DFT results

Crystal & Space group & Theory & Result \\
\hline
hexagonal Rb$_2$Ag$_2$SeTe & P$\bar{6}$m2 & HSE & unit cell volume 196.8 Å³; number of formula units Z 1 \\
rhombohedral Ag$_5$Sn & R32 & rev-vdW-DF2 & volume of the unit cell (hexagonal axes) 337.3 Å³; number of atoms in the cell 18 \\
cubic V$_4$Mn$_3$Co & Im$\bar{3}$m & r²SCAN & volume of the conventional unit cell (16 atoms) 198.7 Å³ \\
tetragonal Fe$_4$CoNi$_{15}$ & P4/mmm & GGA-PBEsol & unit cell volume (Z = 1) 211.5 Å³ \\
Heusler TiNi$_2$In & - & r²SCAN & volume of the conventional unit cell (16 atoms) 223.9 Å³ \\
rhombohedral Ge$_2$O$_3$ & R$\bar{3}$c & HSE & cell volume (hexagonal axes, 30 atoms) 517.8 Å³ \\
tetragonal TaNbW$_2$ & P4/mmm & GGA-PBEsol & cell volume V 65.93 Å³; number of atoms in the cell 4 \\
trigonal Hf$_2$Zr$_4$CO$_5$ & P3m1 & GGA-PBEsol & conventional cell volume (12 atoms) 141.5 Å³; volume per atom 11.79 Å³ \\
hexagonal ErCuGe & P6$_3$mc & r²SCAN & volume of the unit cell 109.1 Å³; number of formula units Z 2; volume per atom 18.18 Å³ \\
tetragonal SrAgO$_2$ & P4/mmm & r²SCAN & unit cell volume (4 atoms) 59.43 Å³ \\
trigonal Ag$_3$LaAs$_2$ & P$\bar{3}$m1 & r²SCAN+D3(BJ) & cell volume V 123.7 Å³; number of atoms in the cell 6 \\
monoclinic VOSe & C2/m & r²SCAN+rVV10 & cell volume V (144 atoms) 2280 Å³ \\
triclinic Al$_4$Se$_5$S & P1 & r²SCAN+rVV10 & cell volume V (10 atoms) 241.2 Å³; volume per atom 24.12 Å³ \\
cubic Ta$_3$Al$_2$C & P4$_1$32 & PET-OMAD-S (machine-learned potential) & unit cell volume (Z = 4) 347.6 Å³ \\
tetragonal Rb$_2$Sc$_2$F$_4$Br$_3$Cl & I4mm & GGA-PBEsol & unit-cell volume (Z = 2) 581.8 Å³; volume per atom 24.24 Å³ \\
monoclinic Be$_8$Si$_8$SbAs$_3$P$_{12}$ & C2 & HSE & cell volume V 1114 Å³; number of atoms in the cell 64 \\